CuMgNiF6 (space group P42nm) by r²SCAN+U shifted to the HSE06 gap -> refractive index at long wavelengths 1.47, electronic permittivity 2.16, refractive index at 589 nm 1.48, birefringence at long wavelengths 0.007, birefringence at 589 nm 0.006, Abbe number 80
MnDy₂BaO₅ (space group No. 62) by r²SCAN+U shifted to the HSE06 gap -> refractive index at long wavelengths 2.01, electronic permittivity 4.05, refractive index at 589 nm 2.05, birefringence at long wavelengths 0.026, birefringence at 589 nm 0.030, Abbe number 35
CdAgRbBr₄ (space group No. 11) by r²SCAN+rVV10 shifted to the HSE06 gap -> refractive index at long wavelengths 1.86, electronic permittivity 3.47, refractive index at 589 nm 1.91, birefringence at long wavelengths 0.048, birefringence at 589 nm 0.048, Abbe number 25
TbPrH₂Br₄ (space group No. 187) by r²SCAN+rVV10 shifted to the HSE06 gap -> refractive index at long wavelengths 2.08, electronic permittivity 4.33, refractive index at 589 nm 2.14, birefringence at long wavelengths 0.087, birefringence at 589 nm 0.103, Abbe number 24
TlLi₄SbO₆ (space group No. 5) by r²SCAN shifted to the HSE06 gap -> refractive index at long wavelengths 1.91, electronic permittivity 3.64, refractive index at 589 nm 1.95, birefringence at long wavelengths 0.062, birefringence at 589 nm 0.067, Abbe number 29
Ba2La2Si4O13 (space group P-1) by r²SCAN shifted to the HSE06 gap -> refractive index at long wavelengths 1.75, electronic permittivity 3.05, refractive index at 589 nm 1.77, birefringence at long wavelengths 0.005, birefringence at 589 nm 0.005, Abbe number 62
Dy₃NdK₄Te₈ (space group No. 166) by r²SCAN+rVV10 shifted to the HSE06 gap -> refractive index at long wavelengths 2.51, electronic permittivity 6.30, refractive index at 589 nm 2.83, birefringence at long wavelengths 0.181, birefringence at 589 nm 0.337, onset of direct absorption at 1 per μm 2.75 eV
Pu₂UNa₂Se₆ (space group No. 12) by r²SCAN+rVV10 shifted to the HSE06 gap -> refractive index at long wavelengths 2.52, electronic permittivity 6.36, refractive index at 589 nm 3.25, birefringence at long wavelengths 0.482, birefringence at 589 nm 1.522, onset of direct absorption at 1 per μm 1.86 eV
Cs2RuO3 (space group P-62c) by r²SCAN+rVV10 shifted to the HSE06 gap -> refractive index at long wavelengths 1.78, electronic permittivity 3.18, refractive index at 589 nm 1.83, birefringence at long wavelengths 0.133, birefringence at 589 nm 0.141, Abbe number 25
1T-TiS₂ by r²SCAN+rVV10 shifted to the HSE06 gap -> refractive index at long wavelengths 3.74, electronic permittivity 14.0, refractive index at 589 nm 4.40, birefringence at long wavelengths 0.906, birefringence at 589 nm 1.127, onset of direct absorption at 1 per μm 1.16 eV [measured: refractive index = 3.79 (at 589 nm, only one index listed), electronic permittivity = 13.7 (in the basal plane, infrared reflectivity)]
Ba4GaSbO8 (space group Cmmm) by r²SCAN shifted to the HSE06 gap -> refractive index at long wavelengths 1.95, electronic permittivity 3.82, refractive index at 589 nm 1.99, birefringence at long wavelengths 0.028, birefringence at 589 nm 0.031, Abbe number 37
AmBiO₂Cl₂ (space group No. 99) by r²SCAN shifted to the HSE06 gap -> refractive index at long wavelengths 2.10, electronic permittivity 4.42, refractive index at 589 nm 2.16, birefringence at long wavelengths 0.094, birefringence at 589 nm 0.115, onset of direct absorption at 1 per μm 2.78 eV
Al₂BiTe₄ (space group No. 126) by r²SCAN+rVV10 shifted to the HSE06 gap -> refractive index at long wavelengths 3.09, electronic permittivity 9.58, refractive index at 589 nm 3.71, birefringence at long wavelengths 0.287, birefringence at 589 nm 0.619, onset of direct absorption at 1 per μm 2.41 eV
hexagonal BaBr₂ (space group No. 189) by r²SCAN+rVV10 shifted to the HSE06 gap -> refractive index at long wavelengths 1.88, electronic permittivity 3.54, refractive index at 589 nm 1.92, birefringence at long wavelengths 0.020, birefringence at 589 nm 0.022, Abbe number 34 [measured: BaBr2 (Pnma): refractive index = 1.75 (single value)]
Tutton salt Rb₂Cu(SO₄)₂·6H₂O by r²SCAN shifted to the HSE06 gap -> refractive index at long wavelengths 1.47, electronic permittivity 2.16, refractive index at 589 nm 1.48, birefringence at long wavelengths 0.008, birefringence at 589 nm 0.008, Abbe number 99 [measured: refractive index = 1.5036 (at 589 nm, greatest principal value), size of the birefringence = 0.015 (monoclinic Tutton's salt, single crystal, at 589 nm)]
K₂SeBr₂Cl₄ (space group No. 139) by r²SCAN+rVV10 shifted to the HSE06 gap -> refractive index at long wavelengths 2.19, electronic permittivity 4.79, refractive index at 589 nm 2.39, birefringence at long wavelengths 0.203, birefringence at 589 nm 0.331, onset of direct absorption at 1 per μm 3.04 eV
CaCuScTeS2 (space group Cmcm) by r²SCAN shifted to the HSE06 gap -> refractive index at long wavelengths 2.76, electronic permittivity 7.63, refractive index at 589 nm 3.23, birefringence at long wavelengths 0.215, birefringence at 589 nm 0.637, onset of direct absorption at 1 per μm 2.00 eV
InLuBr₆ (space group No. 5) by r²SCAN+rVV10 shifted to the HSE06 gap -> refractive index at long wavelengths 1.95, electronic permittivity 3.80, refractive index at 589 nm 2.01, birefringence at long wavelengths 0.033, birefringence at 589 nm 0.042, Abbe number 22
SnKBr₃ (space group No. 63) by r²SCAN+rVV10 shifted to the HSE06 gap -> refractive index at long wavelengths 2.12, electronic permittivity 4.51, refractive index at 589 nm 2.26, birefringence at long wavelengths 0.092, birefringence at 589 nm 0.166, Abbe number 9.2
Ti₂HfMg₃N₆ (space group No. 12) by r²SCAN shifted to the HSE06 gap -> refractive index at long wavelengths 2.87, electronic permittivity 8.22, refractive index at 589 nm 3.19, birefringence at long wavelengths 0.338, birefringence at 589 nm 0.472, onset of direct absorption at 1 per μm 2.75 eV
C13H11BrN2O (space group P-1) by r²SCAN+rVV10 shifted to the HSE06 gap -> refractive index at long wavelengths 1.85, electronic permittivity 3.42, refractive index at 589 nm 1.92, birefringence at long wavelengths 0.383, birefringence at 589 nm 0.438, Abbe number 16
Ba2CdZnO2Te2 (space group P3m1) by r²SCAN+rVV10 shifted to the HSE06 gap -> refractive index at long wavelengths 2.34, electronic permittivity 5.47, refractive index at 589 nm 2.50, birefringence at long wavelengths 0.179, birefringence at 589 nm 0.261, onset of direct absorption at 1 per μm 2.75 eV
Rb₃OF (space group No. 15) by r²SCAN+rVV10 shifted to the HSE06 gap -> refractive index at long wavelengths 1.69, electronic permittivity 2.86, refractive index at 589 nm 1.91, birefringence at long wavelengths 0.098, birefringence at 589 nm 0.303, onset of direct absorption at 1 per μm 1.75 eV
SnTl₂Cs₂Br₆ (space group No. 12) by r²SCAN+rVV10 shifted to the HSE06 gap -> refractive index at long wavelengths 2.01, electronic permittivity 4.04, refractive index at 589 nm 2.12, birefringence at long wavelengths 0.077, birefringence at 589 nm 0.115, Abbe number 12
Cs2ThTe3 (space group C2/m) by r²SCAN+rVV10 shifted to the HSE06 gap -> refractive index at long wavelengths 2.36, electronic permittivity 5.55, refractive index at 589 nm 2.61, birefringence at long wavelengths 0.073, birefringence at 589 nm 0.133, Abbe number 5.7
NaGdCu2F8 (space group I422) by r²SCAN shifted to the HSE06 gap -> refractive index at long wavelengths 1.50, electronic permittivity 2.24, refractive index at 589 nm 1.50, birefringence at long wavelengths 0.024, birefringence at 589 nm 0.026, Abbe number 86
Cr₂YCsO₈ (space group No. 164) by r²SCAN shifted to the HSE06 gap -> refractive index at long wavelengths 1.86, electronic permittivity 3.46, refractive index at 589 nm 1.93, birefringence at long wavelengths 0.027, birefringence at 589 nm 0.023, Abbe number 17
Na2CrTi2Se6 (space group P-1) by r²SCAN shifted to the HSE06 gap -> refractive index at long wavelengths 3.01, electronic permittivity 9.05, refractive index at 589 nm 3.05, birefringence at long wavelengths 0.731, birefringence at 589 nm 1.141, onset of direct absorption at 1 per μm 1.33 eV
SbXe₂F₉ (space group No. 9) by r²SCAN+rVV10 shifted to the HSE06 gap -> refractive index at long wavelengths 1.61, electronic permittivity 2.58, refractive index at 589 nm 1.63, birefringence at long wavelengths 0.239, birefringence at 589 nm 0.265, Abbe number 30
LaAuSe2 (space group Pbcm) by r²SCAN+rVV10 shifted to the HSE06 gap -> refractive index at long wavelengths 3.10, electronic permittivity 9.62, refractive index at 589 nm 3.70, birefringence at long wavelengths 0.242, birefringence at 589 nm 0.555, onset of direct absorption at 1 per μm 1.99 eV
CuPO₄ (space group No. 14) by r²SCAN shifted to the HSE06 gap -> refractive index at long wavelengths 2.56, electronic permittivity 6.53, refractive index at 589 nm 3.59, birefringence at long wavelengths 0.608, birefringence at 589 nm 1.320, onset of direct absorption at 1 per μm 1.83 eV
WSrF₅ (space group No. 15) by r²SCAN+U shifted to the HSE06 gap -> refractive index at long wavelengths 1.50, electronic permittivity 2.25, refractive index at 589 nm 1.51, birefringence at long wavelengths 0.013, birefringence at 589 nm 0.014, Abbe number 59